hybrid DFT (HSE06) predicts that antisite zirconium on the copper sublattice in NaCuZrS3 (Cmcm, No. 63) (remark: further charges may be stable) has a (3+/2+) CTL above the VBM of 1.00 eV, a (3+/2+) CTL below the CBM of 0.41 eV, a (2+/1+) CTL above the VBM of 1.18 eV and a (2+/1+) CTL below the CBM of 0.23 eV. r2SCAN+U and HSE06 gives TlMnZrF7 (Cmcm, No. 63) an electronic dielectric constant of 2.52, an optical refractive index of 1.59, a birefringence Δn of 0.019, an optical reflectivity at photon energies below E_g of 0.051, an α_el of 12.2 Å³ per formula unit and a wavenumber of the highest-lying longitudinal polar phonon of 590 cm^-1. r2SCAN+rVV10 gives CsCaAsI6 (P312, No. 149) a calculated min. direct gap (incl. SOC) of 2.62 eV. DFT (LDA) predicts that FePdCu2 (I-4m2) has a K_u of -0.207 MJ/m³, a local orbital moment on the most magnetic species of 0.088 Bohr magnetons, a ν_VRH of 0.353, a longitudinal wave velocity of the polycrystalline aggregate of 5.339 km s⁻¹, a speed of sound (shear waves, polycrystal) of 2.547 km s⁻¹ and a Debye temperature Θ_D from the average sound velocity of 374.0 K. DFT-PBEsol predicts that NaLiSeO4 (I-4, No. 82) has a lowest q = 0 optical phonon frequency ν_opt (minus sign if imaginary) of 116.5 cm^-1. r2SCAN+rVV10 predicts that amorphous Ti50Al30Hf20 oxide (remark: a learned potential made the glass) has a harmonic heat capacity at 100 K of 0.179 kJ/(kg K), a harmonic heat capacity at 150 K of 0.293 kJ/(kg K), a harmonic heat capacity at 200 K of 0.389 kJ/(kg K), a harmonic heat capacity at 250 K of 0.462 kJ/(kg K), a harmonic heat capacity at room temperature of 0.518 kJ/(kg K) and a harmonic heat capacity at 400 K of 0.592 kJ/(kg K). optPBE-vdW predicts that CoAs2O6 (P-31m, No. 162) has a VRH shear modulus G of 70.60 GPa, an isotropic Young's modulus in the Voigt–Reuss–Hill (VRH) scheme of 183.0 GPa, an elastic tensor component C11 of 324.5 GPa, an elastic tensor component C12 of 151.7 GPa, an elastic tensor component C13 of 70.00 GPa and an elastic tensor component C33 of 192.5 GPa. DFT (r2SCAN) predicts that a neutral vacancy on the ruthenium sublattice in arsenopyrite-type RuSbTe (P2_1/c, No. 14) (Ru-rich) has an unrelaxed defect formation energy of 2.99 eV and a change in total magnetization of 0.0 Bohr magnetons.